DFT (r2SCAN) gives La4RhLi3 in Pmm2 (at the lattice parameters of La4RhCu3) a calculated band gap of 0.00 eV.

DFT (r2SCAN) gives alpha-quartz SiO2 in P3221 (at 1.5 GPa) a calculated band gap of 6.72 eV. Measurements on SiO2 (quartz, P3121) at ambient pressure find a band gap of 9.0 eV (approximate).

GW (G0W0@r2SCAN) gives ordered Ga0.25Al0.75Sb in Pmn21 (start: r²SCAN) a calculated band gap of 1.55 eV.

hybrid DFT (HSE06) predicts that KCoFe2Cl8 in P1 has a calculated band gap of 1.31 eV.

B3LYP gives LaGe2TaO8 in I-4 a calculated band gap of 5.07 eV.

LAK gives EuO in Fm-3m a calculated band gap of 0.00 eV. In experiments on it, the optical gap is 1.12 eV (rock salt, 4f-5d absorption edge).

hybrid DFT (HSE06) predicts that Cs2C2O4 in Pbam has a calculated band gap of 4.87 eV.

LC-ωPBE predicts that SrSnO3 in Imma has a calculated band gap of 9.04 eV. In the lab, SrSnO3 (Pnma) shows a band gap of 4.16 eV.

hybrid DFT (HSE06) gives CrAl3 in C2/m a calculated band gap of 0.00 eV.

DFT (PBEsol) gives NaSbV4O12 in P-1 (+1% isotropic strain within the (001) plane) a calculated band gap of 1.46 eV.

hybrid DFT (HSE06) predicts that Ni5GaSe8 in F-43m has a calculated band gap of 0.00 eV.

hybrid DFT (HSE06) gives Li2Ca13Ge18N32 in C2 a calculated band gap of 3.08 eV.